Calculations on hexagonal ErAgPb (P-62m) with r²SCAN yield an absorptance averaged over the solar spectrum in the opaque limit of 48 %, a VLT (10 nm film) of 19 %, a hyperbolic bandwidth of 0.00 eV and a mean ε2 over 800–2500 nm (interband only, no Drude term) of 23.